Simulation summary

At the DFT (r2SCAN) level, Rh2Y5Te (I4/mcm, #140) shows a heat of formation of -0.87 eV/atom.